Computed values

tetragonal Ba$_4$InSb$_4$ (P4$_2$/nmc)
functional: r²SCAN+rVV10
energy above hull (E$_{hull}$): 60 meV per atom
cohesive energy E$_c$: 3.61 eV/atom
D(E$_F$): 0.59 per eV per atom
unenhanced Sommerfeld coefficient γ: 12.42 mJ/(mol K²)
volumetric mass density: 5.20 g/cm3
SOC-corrected formation energy: -1.097 eV/atom

LaMn2Ga2C (P4/mmm)
functional: PBEsol+DMFT
electronic specific heat coefficient: 72.06 mJ/(mol K²)